At the r²SCAN level, Pb₅STe₄ in Imm2 shows a me* of 0.70 m₀.
According to r2SCAN+U, F₆NiSr in R3̄ has a me* of 6.80 m₀.
At the r²SCAN level, Na₂Se₃ in Pnma shows a me* of 0.44 m₀.
According to r2SCAN+rVV10, Br₄Cl₂NbTl₂ in C2/m has a me* of 4.90 m₀.
According to r2SCAN+D3(BJ), Cl in C2/m (remark: doubtful) has a me* of 0.81 m₀.
According to r²SCAN, Cs₂F₅OTc in I4mm has a me* of 8.40 m₀.
At the r2SCAN+U level, Co₂F₆Na in C2/m shows a me* of 16.00 m₀.
According to r2SCAN+rVV10, Ag3TaSe4 in P-43m has a me* of 1.10 m₀.
According to r²SCAN, F₆PbPdRb₂ in Fm3̄m has a me* of 13.00 m₀.
At the r²SCAN level, Ag₂F₆O₃Ta₂ in P2₁2₁2₁ shows a me* of 12.00 m₀.
According to HSE06+D3(BJ), CSe2 in Pbcn (at 6 GPa) has a me* of 0.51 m₀.
According to r2SCAN+U+rVV10, CsIn2TiBr6 in Cm has a me* of 26.00 m₀.
According to r2SCAN+rVV10, Cl₈H₂PRb in P1̄ has a me* of 3.00 m₀.
According to r2SCAN+rVV10, BrCl₇Nb₃ in Cm has a me* of 5.60 m₀.
According to r2SCAN+rVV10, Bi₄S₉Y₂ in P3̄c1 has a me* of 1.50 m₀.
According to r2SCAN+rVV10+SOC, PSnF7 in P-1 (remark: doubtful) has a me* of 2.31 m₀.
According to GAM, CaCu3Si2Ge2O12 in C2/m (remark: doubtful) has a me* of 4.95 m₀.
At the r²SCAN level, NpO₈Pb₂Sr in Cmmm shows a me* of 0.79 m₀.
At the r²SCAN level, Pm(SeO3)Cl in Pnma shows a me* of 3.40 m₀.
According to r²SCAN, BNa₃S₃ in C2/c has a me* of 1.80 m₀.
At the r2SCAN+U level, BaCoO₅Sm₂ in Immm shows a me* of 0.84 m₀.
According to r2SCAN+rVV10, SrAg2NpBr8 in P-1 has a me* of 16.00 m₀.
According to r2SCAN+U, Co2(AsO4)(OH) in Pnnm has a me* of 0.45 m₀.
At the PBEsol level, LaNb₂O₈Sc in I4̄ (remark: doubtful) shows a me* of 4.33 m₀.